Mg4Zr3 [I4/mmm] by r²SCAN => volume of the conventional unit cell 315.8 Å³, number of formula units Z 2, volume per atom 22.56 Å³
Ti3MoGa2 [Cmmm] by PBEsol => cell volume V (Z = 2) 183.4 Å³
CaCr2Ge2 [Fddd] by PBE => volume of the unit cell (Z = 8) 790.8 Å³
Li2BeF4 [I4/m] by r²SCAN+rVV10 => unit cell volume 760.5 Å³, number of formula units Z 8, volume per atom 13.58 Å³
nickel (Ni) [Fm-3m] by EAM (force field) => volume of the conventional unit cell (4 atoms) 43.60 Å³
BeHfTe [P4/nmm] by r²SCAN+rVV10 => volume of the conventional unit cell (6 atoms) 128.2 Å³, volume per atom 21.36 Å³
Ge2As2Te5 [P-3m1] by rVV10 => volume of the unit cell 261.5 Å³, number of atoms in the cell 9
MgWMo2Se6 [Imm2] by r²SCAN+rVV10 => cell volume 1628 Å³, number of formula units Z 8